DFT results

Task: estimate the DFT-HSE06 result for Ba₃SiI₂ (Fddd, orthorhombic).
Answer: cell volume (Z = 16) 4295 Å³ and volume per atom 44.74 Å³

Task: estimate the optB88-vdW result for CuAuTe (Cmcm, orthorhombic).
Answer: cell volume (Z = 4) 285.0 Å³ and volume per atom 23.75 Å³

Q: What does DFT-PBEsol give for Tl₂Y₂S₃O (Pm, monoclinic)?
A: The cell volume (Z = 1) is 188.9 Å³.

Task: estimate the SevenNet-l3i5 (machine-learned potential) result for CaMgSe2 (R-3m).
Answer: cell volume (hexagonal axes, Z = 3) 283.9 Å³